## a-Si0.5B0.26Al0.24Ox
r2SCAN+rVV10 results
remark: a learned potential made the glass
high-frequency dielectric constant: 2.24
total static dielectric constant: 4.43

## VRh3 (Pm-3m)
r²SCAN results
shear modulus: 170 GPa
E-modulus: 425 GPa
Poisson's ratio ν: 0.25
density ρ: 11.1 g cm⁻³
B: 280 GPa
A^U: 0.36

## Ba<sub>2</sub>NiPtO<sub>6</sub> (#225)
r2SCAN+U results
nickel site moment: 1.74 Bohr magnetons
platinum site moment: 0.62 Bohr magnetons
oxygen site moment: 0.21 Bohr magnetons

## CaPtGeO6 (P-31c)
r²SCAN results
1D u<sub>rms</sub>(Ca) at 0 K: 0.048 Å
1D u<sub>rms</sub>(Pt) at 0 K: 0.027 Å
1D u<sub>rms</sub>(Ge) at 0 K: 0.036 Å
1D u<sub>rms</sub>(O) at 0 K: 0.055 Å

## C<sub>8</sub>H<sub>11</sub>Cl<sub>2</sub>N<sub>3</sub>O<sub>4</sub> (#2)
r2SCAN+rVV10 results
electron band mass: 2.70 m_0

## Co<sub>0.71</sub>Nb<sub>0.14</sub>B<sub>0.15</sub> glass
r²SCAN results
remark: a learned potential made the glass
density ρ: 8.538 g cm⁻³
average CN: 12.1
average bond length d<sub>avg</sub>: 2.493 Å
formation energy relative to the pure elements: 0.00737 eV atom⁻¹

## (010)-oriented Pt<sub>5</sub>Al surface (#65), d<sub>slab</sub> = 17.5 Å
HSE06 results
remark: doubtful: it includes the strain energy of another functional's geometry
surface energy σ: 1.82 J/m2

## K<sub>3</sub>SbSe<sub>3</sub> (#198)
r2SCAN+rVV10 results
B/G ratio: 1.74
longitudinal sound velocity: 2.93 km s⁻¹
transverse sound velocity: 1.67 km s⁻¹
v<sub>m</sub>: 1.86 km s⁻¹
Debye temperature θ<sub>D</sub>: 173 K
minimum phonon thermal conductivity: 0.34 W/mK

## Mg<sub>3</sub>CdSe<sub>4</sub> (#215), gap: HSE06, wavelength: 589, thickness: 500
r2SCAN+rVV10 with independent particles and HSE06's gap results
polarization anisotropy of the absorption onset: 0.00 eV
abs. coeff. (589 nm): 0.00 per μm
theoretical maximum solar cell efficiency for a film 500 nm thick: 3.9 %
IPA optical dielectric constant: 4.73
constringence: 13.8

## Pt<sub>2</sub>SnSe<sub>6</sub> (#12), at a temperature of 300 K
r2SCAN+rVV10 results
phonon frequency below which 50% of the heat is carried: 53 1/cm
phonon frequency below which 90% of the heat is carried: 109 1/cm

## NbNi<sub>3</sub>Pt<sub>4</sub> (#139)
r2SCAN + spin-orbit coupling results
magneto-crystalline anisotropy energy density K<sub>MCA</sub>: 0.88 MJ/m³
magnetocrystalline energy: 0.30 meV per magnetic atom

## Ca<sub>2</sub>SiO<sub>4</sub> (#14), temperature: 300, mass of: Ca, mass: 173.0
Boltzmann equation in PET-MAD, on a structure that the potential relaxed and DFT didn't, with Ca's mass set to 173 results
average lattice thermal conductivity at 300 K from the Boltzmann transport equation (machine-learned potential, mass of one element changed): 1.93 W/mK
lattice thermal conductivity along the most conductive direction at 300 K from the Boltzmann transport equation (machine-learned potential, atomic mass of one element changed): 2.13 W/mK
lattice thermal conductivity along the least conductive direction at 300 K (BTE, machine-learned potential, atomic mass of one element changed): 1.66 W/mK
lattice thermal conductivity anisotropy ratio κ<sub>max</sub>/κ<sub>min</sub> at 300 K (BTE, machine-learned potential, one element's mass changed): 1.28
isotopically pure κ<sub>lat</sub> at 300 K (orientational average, phonon BTE, machine-learned force field, mass substitution on one element): 1.94 W/mK
phonon ⟨Γ/ω⟩ at 300 K (MLIP, BTE, modified mass for one element): 3.07 %

## Sr2PtGa3 (P-6m2)
r²SCAN results
unscreened Drude plasma frequency ħω_p: 4.71 eV
lowest principal unscreened plasma frequency: 2.43 eV
energy of the lowest-lying plasmon: 11.37 eV
solar absorptance of an opaque sample: 47 %
daylight transmittance of a 10 nm film: 25 %
spectral extent of optical hyperbolicity: 0.44 eV

## Y<sub>5</sub>RuSi<sub>2</sub> (#55)
r²SCAN results
net magnetization: 0.05 μB per atom

## BaCa2(CO3)2F2 (Cmcm)
HSE06 results
calculated smallest direct band-gap energy E<sub>g</sub>,dir: 6.85 eV
calculated SOC-corrected band gap: 6.77 eV

## CaPt4Ge12 (Im-3)
r²SCAN results
per-atom electron population of the occupied Pt(5d) states: 8.9
platinum 5d band centre (filled states only, Fermi level at zero): -3.88 eV
per-atom electron population of the occupied Ge(4s) states: 1.5
germanium 4s band centre (filled states only, Fermi level at zero): -8.21 eV
per-atom electron population of the occupied Ge(4p) states: 2.6
germanium 4p band centre (filled states only, Fermi level at zero): -3.23 eV

## Ga3AlBAs5 (R3m)
GFN1-xTB (tight binding) results
bulk modulus B: 71 GPa

## La4YAs5 (I4/m)
r2SCAN+rVV10 results
wavelength at the reflectance minimum: 500 nm
reflectance R(λ<sub>dip</sub>): 31 %

## Zr<sub>4</sub>Ni<sub>3</sub>Rh (#25)
r²SCAN results
average Bader volume of Zr: 14.5 Å3
average Bader volume of Ni: 18.6 Å3
average Bader volume of Rh: 22.3 Å3

## HgP<sub>2</sub> (#33)
r²SCAN results
remark: signs depend on the cell's orientation
piezoelectric strain constant d15: 0.7 pC/N
piezoelectric strain constant d24: 1.3 pC/N
piezoelectric strain constant d31: -1.9 pC/N
piezoelectric strain constant d32: -2.5 pC/N
piezoelectric strain constant d33: 1.3 pC/N

## MoSb<sub>2</sub>O<sub>6</sub> (#2)
HSE06 results
calculated bandgap: 2.40 eV

## LiAg<sub>2</sub>PS<sub>4</sub> (#121)
r2SCAN shifted to the HSE06 gap results
long-wavelength limit of the optical refractive index n<sub>∞</sub>: 2.33
high-frequency dielectric constant: 5.43
589 nm refractive index: 2.46
long-wavelength birefringence: 0.108
birefringence value (Δn) at λ = 589 nm: 0.137
constringence: 13

## alpha-Al<sub>4</sub>SiC<sub>4</sub>
r²SCAN results
largest component of the Pockels tensor: 1.02 pm/V
maximum n³r: 22.0 pm/V
largest electro-optic n³r normalised to the permittivity along the field: 1.36 pm/V

## CaPdAu (Imma)
r²SCAN results
modulus of the palladium nuclear quadrupole coupling e²Qq/h: 180 MHz
highest NQR transition frequency for Pd: 53.9 MHz

## YV<sub>2</sub>Fe<sub>10</sub> (#71)
r²SCAN results
average Bader volume of Y: 14.3 Å3
average Bader volume of V: 11.8 Å3
average Bader volume of Fe: 13.7 Å3

## VHSe (#11)
r2SCAN+rVV10 results
modulus of the hydrogen nuclear quadrupole coupling e²Qq/h: 0.034 MHz
highest NQR transition frequency for H: 0.027 MHz
EFG tensor eigenvalue V<sub>zz</sub> for Se: 13.0 ×10²¹ V/m²
EFG asymmetry parameter η at the Se site: 0.92

## SrSbO3 (P21/c)
r²SCAN results
B/G ratio: 2.34
longitudinal sound velocity: 6.03 km s⁻¹
transverse sound velocity: 3.15 km s⁻¹
v<sub>m</sub>: 3.52 km s⁻¹
Debye temperature θ<sub>D</sub>: 432 K
minimum phonon thermal conductivity: 1.2 W/mK

## amorphous Ge<sub>0.2</sub>Te<sub>0.49</sub>Se<sub>0.31</sub>
r²SCAN results
remark: a learned potential made the glass
static relative permittivity ε<sub>r</sub>: 20.216

## RbK2TiBr6 (rubidium potassium titanium bromide) (P1)
HSE06 results
calculated smallest direct band-gap energy E<sub>g</sub>,dir: 2.75 eV

## Na<sub>2</sub>CS<sub>3</sub> (#15)
r²SCAN results
static k value: 7.9

## Sr<sub>2</sub>PdGaN (#11)
r²SCAN results
unscreened Drude plasma frequency ħω_p: 2.74 eV
lowest principal unscreened plasma frequency: 1.65 eV
energy of the lowest-lying plasmon: 10.42 eV
solar absorptance of an opaque sample: 52 %
daylight transmittance of a 10 nm film: 57 %
spectral extent of optical hyperbolicity: 0.55 eV

## K2LiAg3V2O8 (P-4), -1% biaxial strain in the (001) plane
HSE06 results
calculated bandgap: 3.25 eV